First-principles data

At the MS-PBEl level, ZrAuSb (Pnma) shows a unit cell volume of 253.0 Å³ and a number of formula units Z of 4.

At the PBE level, GaTa4P4Te4 (F-43m) shows a unit cell volume of 1368 Å³, a number of atoms in the cell of 52 and a volume per atom of 26.30 Å³.

According to WC, ZnTiN2 (I-42d) has a volume of the conventional unit cell of 190.1 Å³ and a number of formula units Z of 4.

According to PET-OMat-S (machine-learned potential), RuBi2FeO6 (R3) has a volume of the conventional unit cell (hexagonal axes) of 396.8 Å³ and a number of formula units Z of 3.

At the PET-OMat-S (machine-learned potential) level, Nb2TaN3 (P-6m2) shows a volume of the unit cell of 132.6 Å³, a number of atoms in the cell of 12 and a volume per atom of 11.05 Å³.

According to LDA, Al5P3Sb2 (R3m) has a volume of the conventional unit cell (hexagonal axes) of 693.6 Å³ and a number of formula units Z of 3.

At the r2SCAN level, Sc2Ir4PtBeB2 (P4/mbm) shows a unit cell volume of 256.6 Å³ and a number of formula units Z of 2.

According to HSE06+D3, ThCr2Si2-type LaPd2As2 has a volume of the unit cell (Z = 2) of 183.5 Å³.